Simulation summary

Compound	Space group	Case	Functional	Remark	Result
Yb2AlSi2	P4/mbm, No. 127	-	r2SCAN meta-GGA	-	elongation of the equilibrium crystal shape 1.18; flatness of the minimum-surface-energy crystal shape 1; area fraction of the dominant facet family in the Wulff shape 45 %; weighted surface energy γ̄ (Wulff shape) 1.205 J m-2; E_f of a 5 nm nanoparticle -0.458 eV/atom; sphericity of the equilibrium crystal shape 0.94
InGaSb2 (100) [zincblende (110)] with a BaCeO3 (001) overlayer, lattice match 3	-	-	r2SCAN+rVV10	-	interfacial work of separation 1.18 J m-2; shortest interfacial contact distance 1.88 Å; interfacial dipole energy -1.88 eV
Nb3Mn2Co7	R-3m, No. 166	-	r2SCAN meta-GGA	-	formation energy per atom -0.01 eV/atom
Hf5Nb13Sn8C12	P2/m, No. 10	ISPIN = 1	r2SCAN meta-GGA	-	formation energy per atom -0.60 eV/atom
ordered Sn0.25Si0.75SbS	P1, No. 1	-	M06-HF	-	theoretical min. direct gap 5.392 eV
AlSnO(BO3)	Pnma, No. 62	-	r2SCAN meta-GGA	-	Pugh's ductility index (B/G) 1.46; longitudinal wave velocity 6.42 km/s; transverse acoustic velocity 3.84 km/s; Debye velocity 4.25 km/s; ΘD 562 K; amorphous limit of the lattice thermal conductivity 1.6 W m⁻¹ K⁻¹
BaFe2Ga9	P6/mmm, No. 191	-	r2SCAN meta-GGA	-	interband part of Im ε(ω) at a photon energy of 3 eV 22; interband part of Im ε(ω) at a photon energy of 5 eV 9.0
ZnInGaSe3S	P1, No. 1	T/K = 300	r2SCAN+rVV10	-	size of cubic forces relative to harmonic forces in per cent for classical thermal motion 19; percentage share of four-phonon interactions in the scattering of heat-conducting phonons 9; percentage contribution of tunneling to thermal conductivity 1
La2YAs2	P4/mbm, No. 127	-	r2SCAN+rVV10	-	avg. Bader vol. (La) 24.0 Å3; avg. Bader vol. (Y) 24.7 Å3; avg. Bader vol. (As) 31.4 Å3
In2PAs	Pmm2	neutral In-on-P antisite (site 2 of 3), 32-atom cell, from the pure elements	HSE06 hybrid DFT	doubtful: it includes the strain energy of another functional's geometry	energy of formation 2.83 eV
GeSi3	P2/m	-1.5% biaxial strain in the (010) plane	HSE06 hybrid DFT	-	a-axis length 6.295 Å; unit-cell parameter b 3.902 Å; c 6.596 Å; theoretical density 3.216 g/cc; average nearest-neighbor distance 2.340 Å; shortest Si–X distance (X in the first shell) 2.309 Å
SrNiP	P2_13, No. 198	-	r2SCAN meta-GGA	-	C_abs/V of a small sphere in water (400–700 nm) 22 μm²/μm³; C_abs/V of a small sphere in water (700–1350 nm) 7.5 μm²/μm³
Gd3S4	I-43d, No. 220	-	r2SCAN meta-GGA	-	maximum spin moment within an atomic sphere 6.98 Bohr magnetons; E(best non-AM order) − E(best AM order) -1.9 meV per magnetic atom
CuSiP2	I-42d, No. 122	-	r2SCAN meta-GGA	-	theoretical density 3.60 g/cc; E_hull (compound itself excluded from the hull) 69 meV atom⁻¹; atomization energy per atom 4.01 eV/atom; total density of states (TDOS) at EF 0.59 per eV per atom
TlUOBr4	C2/m, No. 12	-	r2SCAN+rVV10	-	electron eff. mass (3° off the (100) normal) 16 m_0; electron effective mass along b 18 m_0; effective electron mass at 3° to the c direction 28 m_0
AgAlGeSe4	I-4, No. 82	-	r2SCAN meta-GGA	signs depend on the cell's orientation	SHG tensor component d14 40.9 pm/V; SHG tensor component d31 -1.38 pm/V